{"formula": "RuAu2Zn5", "sg": "No. 139", "xc": "DFT (r2SCAN)", "unscreened plasma energy of free electrons [eV]": 5.15, "least unscreened plasma energy over polarisations [eV]": 3.57, "lowest plasmon [eV]": 13.47, "sunlight absorbed by an opaque piece [%]": 41, "daylight through a 10 nm film [%]": 26, "width of hyperbolic range [eV]": 0.06}
{"formula": "Ti2FeNi9", "sg": "No. 123", "xc": "DFT (r2SCAN)", "unscreened plasma energy of free electrons [eV]": 2.60, "least unscreened plasma energy over polarisations [eV]": 2.45, "lowest plasmon [eV]": 12.05, "plasmonic quality −ε1/ε2 at 633 nm": 0.14, "sunlight absorbed by an opaque piece [%]": 34, "daylight through a 10 nm film [%]": 10}
{"formula": "PaPd6In", "sg": "P4/mmm", "xc": "DFT (r2SCAN)", "unscreened plasma energy of free electrons [eV]": 2.11, "least unscreened plasma energy over polarisations [eV]": 1.44, "lowest plasmon [eV]": 10.40, "sunlight absorbed by an opaque piece [%]": 44, "daylight through a 10 nm film [%]": 15, "width of hyperbolic range [eV]": 0.00}
{"formula": "Ba2Pd4Ga3Si", "sg": "No. 115", "xc": "DFT (r2SCAN)", "unscreened plasma energy of free electrons [eV]": 4.21, "least unscreened plasma energy over polarisations [eV]": 2.48, "lowest plasmon [eV]": 11.35, "plasmonic quality −ε1/ε2 at 633 nm": 0.93, "sunlight absorbed by an opaque piece [%]": 33, "daylight through a 10 nm film [%]": 38}
{"formula": "Y2Pt3CuGe4", "sg": "P-4m2", "xc": "DFT (r2SCAN)", "unscreened plasma energy of free electrons [eV]": 5.21, "least unscreened plasma energy over polarisations [eV]": 4.82, "lowest plasmon [eV]": 16.26, "plasmonic quality −ε1/ε2 at 633 nm": 0.34, "sunlight absorbed by an opaque piece [%]": 41, "daylight through a 10 nm film [%]": 39}
{"formula": "Ag2GaAl4", "sg": "No. 166", "xc": "DFT (r2SCAN)", "unscreened plasma energy of free electrons [eV]": 8.11, "least unscreened plasma energy over polarisations [eV]": 7.00, "lowest plasmon [eV]": 13.16, "plasmonic quality −ε1/ε2 at 633 nm": 1.1, "sunlight absorbed by an opaque piece [%]": 18, "daylight through a 10 nm film [%]": 12}
{"formula": "Y2Ni4CuGa3", "sg": "P-4m2", "xc": "DFT (r2SCAN)", "unscreened plasma energy of free electrons [eV]": 4.28, "least unscreened plasma energy over polarisations [eV]": 3.42, "lowest plasmon [eV]": 14.37, "plasmonic quality −ε1/ε2 at 633 nm": 0.36, "sunlight absorbed by an opaque piece [%]": 35, "daylight through a 10 nm film [%]": 28}
{"formula": "Sc6SiTe3Se2", "sg": "C2/m", "xc": "DFT (r2SCAN)", "unscreened plasma energy of free electrons [eV]": 3.08, "least unscreened plasma energy over polarisations [eV]": 2.19, "lowest plasmon [eV]": 17.21, "sunlight absorbed by an opaque piece [%]": 60, "daylight through a 10 nm film [%]": 48, "width of hyperbolic range [eV]": 0.33}